{"compound": "Si0.625Ge0.3125Sn0.0625/Si, coherently strained to (001)-oriented Si", "method": "HSE06 with spin–orbit coupling", "conduction band step from the first layer to the second layer [eV]": -0.090, "valence band step from the second layer to the first layer [eV]": 0.548, "calculated bandgap of the first layer [eV]": 0.665, "calculated bandgap of the second layer [eV]": 1.123}
{"compound": "HgxCd1−xSe (x = 0.4375)/In0.875Al0.125As0.6875P0.3125, coherently strained to (110)-oriented GaSb", "method": "HSE06 with spin–orbit coupling", "remark": "this method failed a lab check: barrier for electrons", "conduction band step from the first layer to the second layer [eV]": 0.271}
{"compound": "Si0.8125Ge0.15625Sn0.03125/Si, coherently strained to (001)-oriented Si", "method": "HSE06 with spin–orbit coupling", "conduction band step from the first layer to the second layer [eV]": -0.033, "valence band step from the second layer to the first layer [eV]": 0.297, "calculated bandgap of the first layer [eV]": 0.858, "calculated bandgap of the second layer [eV]": 1.123}
{"compound": "In0.4375Ga0.5625As/Al0.5Ga0.5As0.75Sb0.25 on Al0.5Ga0.5As0.75Sb0.25(001)", "method": "HSE06 with spin–orbit coupling", "conduction band step from the first layer to the second layer [eV]": 0.806, "valence band step from the second layer to the first layer [eV]": 0.0333, "calculated bandgap of the first layer [eV]": 0.740, "calculated bandgap of the second layer [eV]": 1.58}
{"compound": "Si/Si0.65625Ge0.34375 on Si0.65625Ge0.34375(001)", "method": "HSE06 with spin–orbit coupling", "conduction band step from the first layer to the second layer [eV]": 0.292, "valence band step from the second layer to the first layer [eV]": -0.186, "calculated bandgap of the first layer [eV]": 0.896, "calculated bandgap of the second layer [eV]": 1.00}
{"compound": "In0.0625Al0.6875Ga0.25As0.1875Sb0.8125/GaSb on InAs(001)", "method": "HSE06 with spin–orbit coupling", "conduction band step from the first layer to the second layer [eV]": -0.405, "valence band step from the second layer to the first layer [eV]": -0.420, "calculated bandgap of the first layer [eV]": 1.44, "calculated bandgap of the second layer [eV]": 0.610}
{"compound": "Ge0.875Sn0.125/Ge0.90625Sn0.09375 on Ge0.9Sn0.1(001)", "method": "HSE06 with spin–orbit coupling", "conduction band step from the first layer to the second layer [eV]": 0.0223, "valence band step from the second layer to the first layer [eV]": 0.0436, "calculated bandgap of the first layer [eV]": 0.280, "calculated bandgap of the second layer [eV]": 0.346}
{"compound": "GaAs/AlxGa1−xAs (x = 0.25), coherently strained to (110)-oriented GaAs", "method": "HSE06 with spin–orbit coupling", "conduction band step from the first layer to the second layer [eV]": 0.177, "valence band step from the second layer to the first layer [eV]": 0.143, "calculated bandgap of the first layer [eV]": 1.30, "calculated bandgap of the second layer [eV]": 1.62, "expt.": "the interface of Al0.25Ga0.75As with GaAs: valence band offset = 90 meV (GaAs's edge is the higher, superlattice, extrapolated to zero pressure, low temperature, photoluminescence under pressure); the interface of GaAs with Al0.25Ga0.75As: conduction band offset = 0.2 eV (in size, approximate composition)"}